| Crystal | Symmetry | Case | Theory | Remark | Result |
|---|---|---|---|---|---|
| Ag2CuIn9 | C2/m | - | DFT (r2SCAN) | - | theoretical energy gap 0.0 eV |
| BaZn(CO3)F2 | P63/m | electrons | PBEsol on HSE06 bands | - | drift mobility along the a axis at 300 K 23 cm²/Vs; c-axis drift mobility (300 K) 22 cm²/Vs |
| tetragonal silver aluminum tin telluride AgAlSnTe<sub>4</sub> | I-4, tetragonal | holes | HSE06 with spin–orbit coupling | - | Seebeck coefficient S at T = 900 K and doping concentration 1e+18 cm⁻³ 581 μV K⁻¹; Seebeck coefficient S at T = 900 K and doping concentration 1e+19 cm⁻³ 406 μV K⁻¹; Seebeck coefficient S at T = 900 K and doping concentration 1e+20 cm⁻³ 239 μV K⁻¹; Seebeck coefficient S at T = 900 K and doping concentration 1e+21 cm⁻³ 114 μV K⁻¹ |
| tetragonal Nb-Mo-Ir compound Nb<sub>4</sub>MoIr<sub>3</sub> | I4/mmm, tetragonal | - | hybrid DFT (HSE06) | - | D(E) averaged from about 0.2 eV below to about 0.2 eV above E<sub>F</sub> 0.760 states/eV per atom |
| monoclinic rhodium arsenide RhAs<sub>4</sub> | P2<sub>1</sub>/c, monoclinic | - | DFT (r2SCAN) | - | volume-specific absorption cross-section σ<sub>abs</sub>/V of a small sphere in H₂O (400–700 nm) 8.6 μm²/μm³; volume-specific absorption cross-section σ<sub>abs</sub>/V of a small sphere in H₂O (700–1350 nm) 5.7 μm²/μm³ |
| Ba4Zn3Al | Pmm2 | - | DFT (r2SCAN) | - | NN Zn–Zn separation 2.48 Å; Zn–Al nearest-neighbor distance 2.50 Å; Ba–Zn nearest-neighbor distance 3.39 Å |
| CdBeSe2 | Pmn21 | - | DFT (r2SCAN) | - | energy above the convex hull 57 meV atom⁻¹; energy of cohesion 3.28 eV per atom; density ρ 5.21 g/cm^3 |
| Nb/Cd<sub>2</sub>SeTe(001) | - | - | r2SCAN with HSE06 band edges | this method failed a lab check: a barrier's change between two contacts on one III–V crystal; this method failed a lab check: a barrier's change between two nitrides or other such compounds on Si or Ge | n-SBH 0.0207 eV; p-SBH 1.08 eV |
| rhombohedral indium hafnium fluoride InHf<sub>3</sub>F<sub>15</sub> | R-3c, rhombohedral | T/K = 600 | DFT (r2SCAN) | - | median MFP of heat-carrying phonons 3.0 nm; median v<sub>g</sub> (heat carriers) 2.3 km/s; median lifetime of the phonons responsible for heat conduction 1.3 ps |
| tetragonal Hf-Zr-Pd compound HfZr<sub>2</sub>Pd | P4/mmm, tetragonal | - | hybrid DFT (HSE06) | - | lowest zone-center optical phonon frequency (negative if imaginary) 83.26 cm^-1 |
| C2H9BKN | P21/c | Si on N's site | r2SCAN+rVV10 with HSE06 band edges | - | (+/0) CTL above the VBM 1.03 eV; (+/0) CTL below the CBM 3.99 eV; (0/-) CTL above the VBM 3.64 eV; (0/-) CTL below the CBM 1.38 eV |
| WCoCa2O6 | P21/c | at 300 K | r2SCAN+U | - | cubic-to-harmonic force ratio in percent at classical thermal displacements 16; percent of heat-carrying phonon scattering due to four-phonon processes 7; percentage contribution of tunneling to thermal conductivity 11 |